First-principles data

In2Ba3O6 in R-3c, #167 was studied in r2SCAN, where its magnetic moment equals 0.00 μB per formula unit.
Within PBE+U, Ruddlesden–Popper FeSr2O3F is found to have a net moment per formula unit of 0.00 μB.
CaAl4 in I4/mmm was studied in r2SCAN, where its magnetic moment equals 0.00 μB/formula unit.
Within optB86b-vdW, In2Se2S in R3m, #160 is found to have a magnetic moment per formula unit of 0.00 μB.
Within r2SCAN, TaHfB4 in P6/mmm, #191 is found to have a net moment of 0.00 μB/formula unit.
Within r2SCAN+U, V3PaO6 in R3, #146 is found to have a net moment of 2.0 μB/formula unit.
Within LAK, TiCrCN in Cm, #8 is found to have a net moment of 0.00 μB/formula unit.
Mn2SbAs in P-6m2 was studied in LDA, where its M_tot equals 5.63 μB per formula unit.
Within r2SCAN, Ni2Si in I4/mmm is found to have a total magnetic moment per formula unit of 0.00 μB.
Within optB86b-vdW, Ni5Fe2Cr in I4/mmm, #139 (remark: doubtful) is found to have a total spin moment of 5.11 μB/formula unit.
Within r2SCAN, MgAgLaSe3 in Pnma, #62 is found to have a total magnetic moment of 0.00 μB per formula unit.
orthorhombic LaFeO3 in Pnma was studied in vdW-DF-cx, where its total magnetic moment equals 2.98 μB per formula unit.